## Rb2Be2Si2O7 in Pnn2
r2SCAN meta-GGA results
total magnetic moment: 0.00 μB per formula unit

## Nb-Al compound Nb2Al3 in I4/mmm, #139
r2SCAN meta-GGA results
remark: the magnetic order is undecided
total spin moment: 0.35 μB per formula unit

## AgSbCl4 in C2/c, #15
r2SCAN+rVV10 results
magnetic moment per formula unit: 0.00 μB

## Mn2Ag2Ge2O7 in Ama2, #40
PBE+U results
magnetic moment per formula unit: 0.00 μB

## cerium titanium nitride Ce2TiN3 in Immm, #71
DFT (PBE) results
total magnetic moment per formula unit: 0.32 μB

## TlAg2PS4 in I-42m
r2SCANh results
magnetic moment per formula unit: 0.00 μB

## vanadium(II) oxide (VO) in P3m1, #156
r2SCAN+U results
total spin moment: 0.00 μB/formula unit

## strontium gallium arsenide Sr3Ga2As4 in C2/c, #15
HSEsol results
magnetic moment per formula unit: 0.00 μB

## hafnium osmium telluride Hf6OsTe2 in P-62m, #189
r2SCAN meta-GGA results
magnetic moment: 0.00 μB per formula unit

## Al2Ag2Te3S in C2, #5
r2SCAN meta-GGA results
net magnetic moment: 0.00 μB per formula unit

## magnesium platinum vanadium oxide Mg7PtV16O48 in P-1, #2
r2SCAN meta-GGA results
net magnetic moment: 0.00 μB/formula unit

## GdPtGe in Pnma
r2SCAN meta-GGA results
net moment per formula unit: 0.00 μB

## Cd2P3Cl in C2/c
r2SCAN+rVV10 results
magnetic moment: 0.00 μB per formula unit

## Pd-Co-Ni compound PdCoNi in P-6m2, #187
DFT (PBEsol) results
remark: another spin order may be lower
magnetic moment: 2.97 μB per formula unit

## Ti-Ir-Al compound Ti3Ir3Al2 in P4/mmm, #123
r2SCAN meta-GGA results
magnetic moment: 0.00 μB/formula unit

## sodium cobalt niobium sulfide NaCoNbS3 in P21/m, #11
r2SCAN meta-GGA results
magnetic moment: 0.00 μB per formula unit